Computed values

formula; space group; case; functional; remark; result
RhPt₂Zn₅; I4/mmm; -; DFT-r2SCAN; -; "plasma frequency 5.79 eV; root-mean-square Fermi velocity 8.55 ×10⁵ m/s; bulk resistivity × electron mean free path 13.1 ×10⁻¹⁶ Ω m²; min. plasma freq. 5.59 eV; ħω_p (max) 5.89 eV; ρλ product along the best axis 12.9 ×10⁻¹⁶ Ω m²"
LiMn2(P2O7)2; P1; -; r2SCAN+U; -; computed minimum direct band gap 0.68 eV
amorphous ZrAlO (atomic ratio Zr:Al:O = 18.2:18.2:63.6); -; -; DFT-HSE06; a learned potential made the glass; computed E_g including band tails 5.27 eV
vanadium dioxyfluoride; Pnma; -; r2SCAN+rVV10; -; "elastic stiffness C11 46.0 GPa; elastic stiffness C12 34.6 GPa; elastic stiffness C13 11.8 GPa; elastic stiffness C22 208 GPa; elastic stiffness C23 21.0 GPa; elastic stiffness C33 40.9 GPa"
C12H9CoO4; C2/c; -; r2SCAN+rVV10; -; ΔE(VB1–VB2) 0.00 eV
CoNb₂(P₂O₇)₃; P2₁/c; -; r2SCAN+U; -; bulk modulus K 38 GPa
Ag₂ZnAlF₇ weberite; -; -; DFT-r2SCAN; -; "position of the strongest Raman peak 215 1/cm; % of total integrated Raman intensity in the dominant peak 32; Raman efficiency of the strongest peak 4.0 ×10⁻⁹ per cm per sr; total Raman scattering efficiency S 13 ×10⁻⁹ per cm per sr; mean optical dielectric constant 2.51"
neodymium oxyselenide; P3̄m1; at T = 600 K; DFT-r2SCAN; -; "median mean free path (MFP) of heat-conducting phonons 22 nm; median group velocity of heat-carrying phonons 2.4 km/s; median relaxation time τ of the heat carriers 8.9 ps"
Y₂Ti₃O₉ (010); Pnma; -; DFT-r2SCAN; -; valence band maximum below the vacuum level 5.8 eV
rock-salt lithium iodide; -; -; r2SCAN with spin–orbit coupling; -; "magnitude of the valence-band spin splitting 0.00 meV; valence-band spin-splitting coefficient α 0.00 eV Å; conduction band spin-splitting energy 0.00 meV; SOC-induced spin-splitting parameter α (conduction band) 0.00 eV Å"
Hf₂TiIrO₈; C2/m; biaxially strained by -4.5% in the (001) plane; DFT-r2SCAN; -; "near-Fermi-level density of states (DOS, window half-width ≈ 0.4 eV) 0.251 states/eV per atom; degree of spin polarisation around E_F -68.55 %; largest local magnetic moment (spin contribution) 0.634 μB; ΔE vs. the undeformed cell 43.82 meV per atom; mean biaxial stress (tension positive) -13.11 GPa"
La2WO6; Pmn21; Ni on W's site; DFT-HSE06; -; "trap level E_t − E_v (+2/+1) 1.12 eV; trap depth E_c − E_t (+2/+1) 3.22 eV; trap level E_t − E_v (−3/−4) 2.83 eV; trap depth E_c − E_t (−3/−4) 1.51 eV"
NaLa2C3O9F; P-6m2; P substituting for O (3-fold site), 1 in 27; r2SCAN+rVV10; -; "computed largest gap near E_F 1.895 eV; computed E_gap (HOMO-LUMO) 1.239 eV"
Mn₂TaMoO₆; R3; start: HSE06; spin-polarised G0W0@HSE06 (with r2SCAN+U's spin-orbit coupling added); -; "G0W0(HSE06) quasiparticle gap including SOC 3.41 eV; energy separation between spin-up and spin-down conduction band minima from one-shot GW on HSE06 with spin-orbit interaction 0.42 eV; separation between the CBM and the lowest empty d state in spin-orbit-corrected one-shot GW starting from HSE06 0.00 eV"
Sc₆Ir₅Cu; Immm; -; DFT-r2SCAN; -; bulk modulus K 163 GPa
Ba₃Al₂Ge₄ (010); C2/m; film thickness 8.7 Å; TASK; -; computed band-gap energy 0.0 eV
PtIn₃; Immm; -; the RPA on formation and cohesion (on r2SCAN's orbitals); -; RPA atomization energy per atom 3.61 eV/atom
RbSmSe2; R-3m; -; r2SCAN+rVV10; without LO-TO splitting; ω_max(Γ) 174 1/cm
rock-salt lanthanum phosphide; Fm3̄m; terbium incorporated on the lanthanum sublattice, growth conditions giving the lowest defect formation energy; r2SCAN+rVV10 with HSE06 band edges; -; energy of defect formation with the Fermi level at the gap centre 0.24 eV
amorphous Si3N4; -; Zr on Si's site, mean over sites, Fermi level at the valence band's top, against ω-Zr and Si; DFT-r2SCAN; "the same calculation in HSE06 failed its lab check in oxides; a learned potential made the glass"; "ΔH_f of the defect, charge state +1 0.45 eV; ΔH_f of the defect, charge state 0 0.31 eV; ΔH_f of the defect, charge state -1 2.89 eV"
VSeI; I4̄m2; -; r2SCAN+rVV10; -; "electric field gradient V_zz at I -15.8 ×10²¹ V/m²; EFG asymmetry parameter η at the I site 0.03; I quadrupolar coupling constant C_Q (absolute value) 263 MHz; frequency of the uppermost I NQR line 79.0 MHz"
MgHfF6; R-3; electrons; r2SCAN with spin–orbit coupling; The electrons are so heavy that they may hop rather than move in bands, which the calculation assumes; "S at carrier concentration 1e+18 cm⁻³ and T = 600 K -917 μV/K; S at carrier concentration 1e+19 cm⁻³ and T = 600 K -719 μV/K; S at carrier concentration 1e+20 cm⁻³ and T = 600 K -520 μV/K; S at carrier concentration 1e+21 cm⁻³ and T = 600 K -322 μV/K"
ordered ZrSe₀.₅S₁.₅; C2/m; chlorine incorporated on the sulfur sublattice, 4i site at (0.37, 0, 0.05), under the growth conditions most favorable for the defect; r2SCAN+rVV10 with HSE06 band edges; -; "defect formation energy ΔH_D,q (q = +1, E_F = E_V) -1.07 eV; defect formation energy ΔH_D,q (q = 0, E_F = E_V) 0.26 eV"
GeSi₂O₆; C2/c; conduction electrons; HSE06 with spin–orbit coupling; -; "maximum PF/τ at 300 K 3.1 ×10¹⁰ W/(m K² s); maximum PF/τ at 600 K 8.5 ×10¹⁰ W/(m K² s); maximum PF/τ at 900 K 15 ×10¹⁰ W/(m K² s)"
ScNiP; Pnma; -; PET-OMat-S (machine-learned potential); -; ΔE_f -1.2 eV/atom
Cs₄TlPb₃F₁₂; Im3̄m; -; DFT-r2SCAN; -; mean atomic volume 22 Å3/atom
K₂SmP₂S₇; C2; -; r2SCAN+rVV10; -; "Pugh's ratio B/G 2.63; compressional wave velocity 3.21 km/s; shear sound velocity 1.61 km/s; mean acoustic wave velocity 1.81 km/s; Debye temperature (Θ_D) 182 K; amorphous limit of the lattice thermal conductivity 0.41 W/m·K"
BeNiAlO₄; Pnma; -; r2SCAN+U; -; "maximum on-site magnetic moment 0.96 μB; μ_0M_s 0.20 T; energy of the lowest non-ferromagnetic order relative to the ferromagnetic state 4 meV per magnetic atom"
bismuth phosphate; Cmcm; -; DFT-PBEsol; -; "G_VRH 34.39 GPa; Young's modulus E in the Hill approximation 90.63 GPa; Hill-averaged Poisson ratio 0.318; polycrystalline P-wave velocity 4.511 km/s; transverse acoustic velocity v_T in polycrystalline form 2.332 km/s"
Hf12CrSn5C6; P-62m; double counting: fixed, bands: r2scan, kelvin: 600; r2SCAN+DMFT at 600 K with a fixed double counting, paramagnetic; -; "DMFT spectral gap in the paramagnetic state 0.0 eV; long-time μ_loc (DMFT) 3.97 μB; equal-time local moment from DMFT 4.13 μB"
Ba₂Cu₂HfSe₅; C2/m; -; r2SCAN with spin–orbit coupling; The undoped crystal's own electrons and holes change the coefficient by 10 μV/K or more up to 10¹⁸ per cm³ at 300 K, up to 10¹⁹ at 600 K and up to 10²⁰ at 900 K, and the second set's often at heavier doping and lower temperature too. Those values, of which some even have their sign reversed, hang on the gap, and on giving electrons and holes the same relaxation time. r2SCAN usually makes a gap too narrow. HSE06 gives these bands a gap of 0.67 eV; "undoped electrical conductivity over relaxation time at 300 K 0.029 ×10¹⁸ per Ω m s; undoped electrical conductivity over relaxation time at 600 K 0.55 ×10¹⁸ per Ω m s; undoped electrical conductivity over relaxation time at 900 K 2.0 ×10¹⁸ per Ω m s"
C5H8O4; C2/c; -; r2SCAN+rVV10; -; ΔE(VB1–VB2) 0.06 eV